Simulation summary

PdF3 (space group R-3c) by r²SCAN => unit cell volume (hexagonal axes, 24 atoms) 317.6 Å³, volume per atom 13.23 Å³
Ta$_4$Zn$_3$ (space group P6/mmm) by r²SCAN => unit cell volume 111.3 Å³, number of formula units Z 1
CoNb$_4$P (space group P4/mcc) by r²SCAN => unit cell volume (Z = 2) 186.8 Å³, volume per atom 15.57 Å³
Hf2CrN (space group P63/mmc) by HSE06 (remark: not the ground state; doubtful) => unit cell volume (Z = 2) 131.3 Å³